First-principles data

When rock-salt MgSe (Fm-3m) is calculated with WC, the cell volume V is 162.5 Å³, the number of atoms in the cell is 8 and the volume per atom is 20.31 Å³.

When trigonal Zn2AgAu2Ca (P-3m1, trigonal) is calculated with WC, the cell volume V (6 atoms) is 112.6 Å³ and the volume per atom is 18.76 Å³.

We ran GGA-PBE on tetragonal Pt2LaGeSi (P4/nmm, tetragonal) and found that its cell volume V is 191.4 Å³ and its number of formula units Z is 2.

We ran PET-OMat-S (machine-learned potential) on rhombohedral MgPb3GeTe5 (R3m, rhombohedral) and found that its cell volume V (hexagonal axes) is 957.5 Å³ and its number of atoms in the cell is 30.

We ran r2SCAN+rVV10 on rhombohedral Al2GaNi4Y (R-3m, rhombohedral) and found that its cell volume V (hexagonal axes) is 340.3 Å³ and its number of formula units Z is 3.

We ran r²SCAN on SrEr2O4 (Pnma) and found that its cell volume V (Z = 4) is 397.6 Å³.

When Mn5Fe3N2 (I4/mmm) is calculated with MACE-MPA-0 (machine-learned potential), the cell volume V is 207.3 Å³ and the number of atoms in the cell is 20.

We ran rVV10 on LaYIrPd (F-43m) and found that its cell volume V is 368.7 Å³ and its number of formula units Z is 4.